{"compound": "Pb2Zn2S3Se", "space_group": "R-3m", "method": "DFT (r2SCAN)", "unit cell volume (hexagonal axes, 24 atoms) [Å³]": 518.8, "volume per atom [Å³]": 21.62}
{"compound": "tetragonal Fe-Pd-Au compound FePd6Au", "space_group": "I41/amd", "method": "DFT (r2SCAN)", "conventional cell volume (Z = 4) [Å³]": 480.0}
{"compound": "FrAgHgS2", "space_group": "I-4m2", "method": "DFT (r2SCAN)", "unit cell volume (Z = 2) [Å³]": 276.7}
{"compound": "monoclinic La-Rh-Ag compound La6Rh3Ag", "space_group": "P21/m", "method": "DFT (r2SCAN)", "conventional cell volume (Z = 2) [Å³]": 600.8}
{"compound": "tetragonal Co-Pd-Al compound Co4PdAl5", "space_group": "P4/mmm", "method": "DFT (r2SCAN)", "conventional cell volume (10 atoms) [Å³]": 119.9, "volume per atom [Å³]": 11.99}
{"compound": "monoclinic indium gallium aluminum nitride In3Ga2AlN6", "space_group": "Cm", "method": "SevenNet-l3i5 (machine-learned potential)", "unit cell volume (24 atoms) [Å³]": 327.3}
{"compound": "orthorhombic strontium zinc aluminum germanide SrZn2AlGe", "space_group": "Imm2", "method": "DFT (r2SCAN)", "conventional cell volume [Å³]": 200.7, "number of atoms in the cell": 10}
{"compound": "monoclinic samarium oxide Sm2O3", "space_group": "C2/m", "method": "r2SCAN+D3", "unit cell volume (Z = 6) [Å³]": 444.6}
{"compound": "trigonal Ga6P2AsSb3", "space_group": "P3m1", "method": "DFT (PBEsol)", "unit-cell volume (12 atoms) [Å³]": 295.8}
{"compound": "orthorhombic barium copper tin antimonide BaCuSnSb", "space_group": "Cmcm", "method": "r2SCAN+rVV10", "volume of the unit cell (Z = 4) [Å³]": 432.0}
{"compound": "tetragonal Ca2SbVO6", "space_group": "I4/m", "method": "DFT (LDA)", "volume of the conventional unit cell (20 atoms) [Å³]": 230.2}
{"compound": "monoclinic titanium gallium bismuth phosphide TiGa15Bi8P8", "space_group": "C2", "method": "r2SCAN+rVV10", "cell volume V (64 atoms) [Å³]": 1609}